{"formula": "C₂₀F₁₄N₄", "sg": "P1̄", "case": "external pressure of 3 GPa", "xc": "PBEsol+D3(BJ)", "calculated band gap [eV]": 1.4}
{"formula": "Ga3AlPAs3", "sg": "R3m", "case": "at 2 GPa", "xc": "GFN1-xTB (tight binding)", "lowest optical phonon at the zone centre (negative if imaginary) [cm⁻¹]": 39.53}
{"formula": "Mg₃Rh₂PdIn₃", "sg": "P6̄2m", "xc": "DFT (r2SCAN)", "states at the Fermi level per eV per atom of its element (Rh 4d)": 0.59, "states at the Fermi level per eV per atom of its element (Pd 4d)": 0.096, "states at the Fermi level per eV per atom of its element (In 5s)": 0.083, "states at the Fermi level per eV per atom of its element (In 5p)": 0.46}
{"formula": "La₂Ir₃AlSi₄", "sg": "P4̄m2", "xc": "DFT (r2SCAN)", "mean Bader charge (La) [e]": 1.57, "mean Bader charge (Ir) [e]": -1.90, "mean Bader charge (Al) [e]": 1.75, "mean Bader charge (Si) [e]": 0.20}
{"formula": "RbLaMo₂O₈", "sg": "P4/nnc", "case": "at T = 300 K", "xc": "DFT (r2SCAN)", "frequency below which heat is carried in 100 nm grains (50%) [cm-1]": 59, "frequency below which heat is carried in 100 nm grains (90%) [cm-1]": 184}
{"formula": "BaYCuS₃", "sg": "Cmcm", "xc": "DFT (r2SCAN)", "nearest neighbours (Cu–S) [Å]": 2.33, "nearest neighbours (Y–S) [Å]": 2.71, "nearest neighbours (Ba–S) [Å]": 3.14}
{"formula": "BaSrMgAs2", "sg": "Cmc21", "xc": "r2SCAN+rVV10", "mean Bader basin volume (Ba) [Å³]": 30.7, "mean Bader basin volume (Sr) [Å³]": 20.0, "mean Bader basin volume (Mg) [Å³]": 7.5, "mean Bader basin volume (As) [Å³]": 46.3}
{"formula": "amorphous Al oxynitride with 39% N", "xc": "r2SCAN+rVV10", "remark": "a learned potential made the glass", "harmonic heat capacity (100 K) [J/(g K)]": 0.204, "harmonic heat capacity (150 K) [J/(g K)]": 0.376, "harmonic heat capacity (200 K) [J/(g K)]": 0.533, "harmonic heat capacity (250 K) [J/(g K)]": 0.665, "harmonic heat capacity (300 K) [J/(g K)]": 0.771, "harmonic heat capacity (400 K) [J/(g K)]": 0.918}
{"formula": "B2 CuBe", "xc": "DFT (r2SCAN)", "permittivity at 633 nm (ε1)": -19, "permittivity at 633 nm (ε2)": 1.5}
{"formula": "Ni5(SeO3)4Br2", "sg": "P-1", "case": "at 600 K", "xc": "r2SCAN+U", "frequency below which heat is carried in 100 nm grains (50%) [cm-1]": 46, "frequency below which heat is carried in 100 nm grains (90%) [cm-1]": 223}
{"formula": "amorphous ZrO2", "case": "C on Zr's site", "xc": "hybrid DFT (HSE06)", "remark": "this method missed its lab check; a learned potential made the glass", "standard deviation over sites of the vertical level above valence band (charge -2 to -1) [eV]": 0.24}
{"formula": "ordered PbSi₀.₂₅Ge₀.₇₅", "sg": "P3m1", "xc": "DFT (r2SCAN)", "lattice constant a [Å]": 4.445, "lattice constant c [Å]": 14.65, "density [g/cm³]": 7.119, "mean distance to the nearest neighbour [Å]": 2.654, "shortest distance from Ge to its first shell of neighbours [Å]": 2.422, "longest distance from Ge to its first shell of neighbours [Å]": 2.766}
{"formula": "La₅CuZn₄", "sg": "P4/mmm", "xc": "DFT (r2SCAN)", "electrons per atom (filled shells, Zn 3d)": 9.9, "band centre from the Fermi level (filled shells, Zn 3d) [eV]": -7.19}
{"formula": "Sc₃Rh", "sg": "Immm", "xc": "DFT (r2SCAN)", "nearest neighbours (Sc–Rh) [Å]": 2.64}
{"formula": "orthorhombic indium phosphate (010) deposited on tetragonal palladium(II) selenide (110)", "xc": "r2SCAN+rVV10 with HSE06 band edges", "valence offset (film less substrate) [eV]": -2.03, "conduction offset (film less substrate) [eV]": 1.59}
{"formula": "C16H32N4O8S2", "sg": "P-1", "xc": "r2SCAN+rVV10 shifted to the HSE06 gap", "onset of direct absorption at 1 per μm [eV]": 4.10, "calculated onset above band gap [eV]": 0.01, "onset of direct absorption at 10 per μm [eV]": 4.10, "direct absorption at 589 nm [per μm]": 0.00, "efficiency of an ideal solar cell 0.5 μm thick by direct absorption [%]": 0.0}
{"formula": "Mg3Cu2Al", "sg": "Fd-3m", "xc": "DFT (r2SCAN)", "colour CIELAB (L*)": 91, "colour CIELAB (a*)": 0.00, "colour CIELAB (b*)": 3, "colour CIELAB (C*)": 3}
{"formula": "wurtzite-derived Mg₂SbN₃", "case": "electrons", "xc": "HSE06 + spin-orbit coupling", "Seebeck coefficient at 300 K (doping 1e+18 per cm³) [μV/K]": -313, "Seebeck coefficient at 300 K (doping 1e+19 per cm³) [μV/K]": -136, "Seebeck coefficient at 300 K (doping 1e+20 per cm³) [μV/K]": -37}
{"formula": "ZrZnGa₆", "sg": "Cmmm", "xc": "DFT (r2SCAN)", "net moment [μB/atom]": 0.0}
{"formula": "ordered CuGaTe₀.₅S₁.₅", "sg": "C2", "xc": "r2SCAN + spin-orbit coupling", "remark": "The undoped crystal's own electrons and holes change the coefficient by 10 μV/K or more up to 10¹⁸ per cm³ at 900 K, and the second set's often at heavier doping and lower temperature too. Those values hang on the gap, and on giving electrons and holes the same relaxation time. r2SCAN usually makes a gap too narrow. HSE06 gives these bands a gap of 1.74 eV", "undoped Seebeck coefficient with scattering by density of states (600 K) [μV/K]": -808, "undoped Seebeck coefficient with scattering by density of states (900 K) [μV/K]": -529}
{"formula": "C₂₈H₃₂B₂N₈O₂S₄U", "sg": "P1̄", "xc": "r2SCAN+rVV10", "electrons per atom (filled shells, U 5f)": 2.7, "band centre from the valence band top (filled shells, U 5f) [eV]": -2.45, "electrons per atom (filled shells, B 2p)": 1.9, "band centre from the valence band top (filled shells, B 2p) [eV]": -4.11, "electrons per atom (filled shells, C 2p)": 2.8, "band centre from the valence band top (filled shells, C 2p) [eV]": -5.10}
{"formula": "TlBa₂Cu₂AmO₇", "sg": "Pmm2", "xc": "hybrid DFT (HSE06)", "calculated band gap [eV]": 1.6}
{"formula": "PbUHfO₆", "sg": "P3̄1c", "xc": "DFT (r2SCAN)", "energy above hull [meV/atom]": 82, "cohesive energy [eV/atom]": 6.49, "density [g/cm³]": 8.38, "formation energy with spin-orbit coupling [eV/atom]": -2.953}
{"formula": "hexagonal Y2O2S", "sg": "P-3m1", "case": "at 300 K", "xc": "DFT (r2SCAN)", "frequency below which heat is carried in 100 nm grains (50%) [cm-1]": 117, "frequency below which heat is carried in 100 nm grains (90%) [cm-1]": 227}